First-principles data

rhombohedral bismuth(0001) surface (No. 166), 19.2 Å slab by DFT-PBE (remark: doubtful: it includes the strain energy of another functional's geometry) => surface energy σ 0.16 J m⁻² [measured: Bi (phase not stated): mean surface energy 0.5 J/m² (513 K)]
ScBr₃ (scandium tribromide) (No. 194) by HSE06+D3 => cell volume per atom 33.2 Å3/atom
Au₄Cs₂SbP (No. 119) by DFT-HSE06 => magnetic moment 0.00 μB per atom
Mg₂Lu (No. 129) by DFT-r2SCAN (remark: the magnetic order is undecided) => maximum on-site magnetic moment 0.17 μB, saturation magnetisation μ_0M_s 0.05 T, modulus of the electron spin polarization P(E_F) 26 %, E(lowest non-FM order) − E(FM) 2 meV per magnetic atom
Fr2PaOF5 (I4mm) by r²SCAN+rVV10 => magnetic moment 0.00 μB per atom
NiAs-type SnIr by DFT-PBEsol => room-temperature resistivity 9.6 μΩ·cm
PdCaGe₃ (No. 107) by DFT-PBEsol => ΔE_f -0.56 eV atom⁻¹
ZrCl₃ (zirconium trichloride) (No. 193) by DFT-PBE => calculated density 2.39 g/cm3, energy above the convex hull of competing phases -6 meV/atom, cohesive energy per atom 4.44 eV atom⁻¹, DOS at E_F 0.22 per eV per atom [measured: ZrCl3 (hexagonal): density 3 g/cm³]
K2HgBr4 (Fd-3m) by DFT-HSE06 => calculated direct gap E_g^dir 3.43 eV
K2MgPd2 (P4/nmm) by DFT-r2SCAN => minimum plasma frequency over polarization directions 2.97 eV, solar absorption efficiency of a flat surface 40 %, plasmonic quality factor −ε_1/ε_2 at 633 nm 0.61, spectral reflectance at 633 nm 51 %, visible light transmission (VLT) at 10 nm film thickness 67 %, polarised reflectance contrast ΔR at 633 nm 27 points
ordered Ta₀.₅Nb₀.₅Mo (No. 225) by DFT-PBE => cell volume per atom 16.9 Å3/atom
BiPtTe (No. 198), neutral Bi on the Pt site, calculated in a cell of 24 atoms by DFT-r2SCAN => average outward displacement of the defect's nearest neighbors 0.248 Å, largest displacement of a host atom 0.256 Å
Ag₂AuSb (No. 164) by PET-MAD-S 1.6 (machine-learned potential) => lowest zone-center optical phonon frequency (negative if imaginary) 17.49 cm^-1
CeAgLiCl₆ (No. 149) by the Bethe-Salpeter equation (on r²SCAN's bands) => Bethe-Salpeter binding energy E_b of the first singlet exciton 1.039 eV, E(first bright exciton) − E(S_1) 160 meV, total oscillator strength density of the lowest-lying bright exciton 0.39 per nm³, first bright exciton's oscillator strength in its most strongly absorbed polarisation 0.6 per nm³, energy of the lowest singlet exciton relative to the lowest triplet 40.6 meV
HfSiS₄ (No. 141) by DFT-PBEsol => static dielectric constant 14.7
(BrCl)2(BrF3) (P1) by r²SCAN+rVV10 => cell volume per atom 22.9 Å3/atom